First-principles data

Q: What does r²SCAN give for RuMo intermetallic [#187]?
A: The cell volume (2 atoms) is 29.17 Å³.

Task: estimate the r²SCAN+rVV10 result for Cs2K5O2I3 [#139].
Answer: unit cell volume 831.6 Å³, number of formula units Z 2 and volume per atom 34.65 Å³

Task: estimate the r²SCAN result for CaSn3 intermetallic [#99].
Answer: volume of the unit cell (4 atoms) 107.8 Å³ and volume per atom 26.94 Å³

Task: estimate the PBEsol result for the calcium copper fluoride CaCuF6 [#148].
Answer: cell volume (hexagonal axes) 310.2 Å³ and number of formula units Z 3

Q: What does r²SCAN+rVV10 give for GeSi7 [#55]?
A: The cell volume is 658.9 Å³, the number of formula units Z is 4 and the volume per atom is 20.59 Å³.

Task: estimate the r²SCAN+rVV10 result for tetragonal BiOCl [#129].
Answer: volume of the unit cell 111.6 Å³, number of atoms in the cell 6 and volume per atom 18.60 Å³

Q: What does r²SCAN+rVV10 give for Hf3S3Se2Te [#156]?
A: The conventional cell volume (9 atoms) is 221.6 Å³.

Task: estimate the r²SCAN+U result for the manganese iron fluoride MnFeF6 [#2].
Answer: unit-cell volume 100.2 Å³ and number of formula units Z 1

Q: What does HSE06 give for double perovskite Sr2MgOsO6?
A: The unit cell volume (Z = 2) is 244.0 Å³.

Task: estimate the PET-OMat (a learned potential that was trained on PBE), at its own relaxed structure and not DFT's result for Ti2Ga intermetallic [#194].
Answer: unit-cell volume (Z = 2) 97.20 Å³

Q: What does PBE+U give for the iron zinc titanium oxide FeZnTi2O6 [#1]?
A: The volume of the unit cell is 108.3 Å³, the number of formula units Z is 1 and the volume per atom is 10.83 Å³.

Task: estimate the PBE result for Yb2Pt intermetallic [#70].
Answer: conventional cell volume (48 atoms) 1205 Å³

Q: What does LDA give for the yttrium carbide Y3C [#166]?
A: The cell volume (hexagonal axes) is 284.7 Å³ and the number of formula units Z is 3.

Task: estimate the r²SCAN+U result for the lutetium protactinium fluoride LuPaF8 [#111].
Answer: cell volume V 127.3 Å³ and number of atoms in the cell 10

Q: What does r²SCAN give for Cs2Pt intermetallic [#194]?
A: The unit cell volume (Z = 2) is 228.2 Å³ and the volume per atom is 38.03 Å³.

Q: What does PBEsol give for MnPd4Cu3 intermetallic [#123]?
A: The unit cell volume (8 atoms) is 106.3 Å³.

Q: What does r²SCAN+rVV10 give for Ga2Al2BN5 [#160]?
A: The unit cell volume (hexagonal axes, Z = 3) is 296.9 Å³.

Task: estimate the r²SCAN result for the tantalum nickel phosphide Ta2NiP [#38].
Answer: cell volume V (8 atoms) 114.0 Å³

Task: estimate the r²SCAN result for the titanium niobium carbide Ti5NbC5 [#12].
Answer: unit cell volume (Z = 2) 247.9 Å³

Task: estimate the r²SCAN result for Ba3Ni4In4 intermetallic [#217].
Answer: unit cell volume (Z = 2) 532.8 Å³

Task: estimate the MACE-MPA-0 (machine-learned potential) result for CaBe2Ge2-type ThNi2P2.
Answer: cell volume 152.3 Å³ and number of atoms in the cell 10

Q: What does r²SCAN give for LiSi2P3 [#44]?
A: The unit cell volume is 227.8 Å³ and the number of formula units Z is 2.

Task: estimate the PBEsol+D3(BJ) result for Ga2AlPAs2 [#119].
Answer: unit cell volume 260.3 Å³, number of atoms in the cell 12 and volume per atom 21.69 Å³

Task: estimate the r²SCAN result for Y3TaO7 [C2221].
Answer: cell volume V 585.2 Å³ and number of atoms in the cell 44